| formula | symmetry | functional | result | experiment |
|---|---|---|---|---|
| Mn6IrGe | Fm-3m | DFT-r2SCAN | density 8.71 g/cm³; energy above competing phases 46 meV/atom; cohesive energy 4.01 eV/atom; states at Fermi level 0.79 per eV per atom | - |
| Li₄Mg₂Ru₂O₉ | C2/m | DFT-r2SCAN | density 4.36 g/cm³; cohesive energy 4.77 eV/atom | - |
| LaBi₂ | Cmcm | r2SCAN+rVV10 | density 9.68 g/cm³; energy above competing phases -6 meV/atom; cohesive energy 3.98 eV/atom; states at Fermi level 0.43 per eV per atom | - |
| LuRh4Zn3 | Cmmm | DFT-PBE | density 10.84 g/cm³; energy above competing phases -7 meV/atom; cohesive energy 4.33 eV/atom; states at Fermi level 0.52 per eV per atom | - |
| TmWO4Cl | P-1 | DFT-HSE06 | density 6.29 g/cm³; energy above competing phases 13 meV/atom | - |
| TlCrSnS4 | P2/m | r2SCAN+rVV10 | density 5.01 g/cm³; energy above competing phases -10 meV/atom; cohesive energy 3.86 eV/atom | - |
| Li₂NdIn | Fm3̄m | DFT-r2SCAN | density 5.30 g/cm³; energy above competing phases -62 meV/atom; states at Fermi level 0.21 per eV per atom | - |
| Sr2VMoO6 | P21/c | r2SCAN+U | density 5.71 g/cm³; energy above competing phases 8 meV/atom | - |
| ThRe₃C₂ | P6/mmm | DFT-r2SCAN | density 16.65 g/cm³; energy above competing phases 423 meV/atom; cohesive energy 7.13 eV/atom; states at Fermi level 0.68 per eV per atom | - |
| BaRh2 | Fd-3m | DFT-PBEsol | density 9.748 g/cm³; lattice constant a 7.762 Å; mean distance from the Ba site to its 16 nearest neighbours 3.254 Å | a = 7.852 Å (C15) |
| KCuFe2O4 | P21 | DFT-r2SCAN | density 3.73 g/cm³; energy above competing phases 53 meV/atom; cohesive energy 4.65 eV/atom | - |
| Ta₄CoRu₃ | Im3̄m | DFT-r2SCAN | density 14.56 g/cm³; cohesive energy 7.23 eV/atom; states at Fermi level 0.81 per eV per atom | - |
| LiSrPo₃ | P4/nmm | r2SCAN+rVV10 | density 7.12 g/cm³; energy above competing phases 51 meV/atom; cohesive energy 3.14 eV/atom; states at Fermi level 0.21 per eV per atom | - |
| PdPtSi₃ | P6₃mc | DFT-r2SCAN | density 8.06 g/cm³; energy above competing phases 90 meV/atom; cohesive energy 5.16 eV/atom; states at Fermi level 0.24 per eV per atom | - |
| CsRb(N₃)₂ | P4/mbm | DFT-r2SCAN | density 3.10 g/cm³; energy above competing phases 6 meV/atom; cohesive energy 3.95 eV/atom | - |
| MoBeB | Pmmm | DFT-r2SCAN | density 6.90 g/cm³; energy above competing phases 43 meV/atom; cohesive energy 5.57 eV/atom; states at Fermi level 0.29 per eV per atom | - |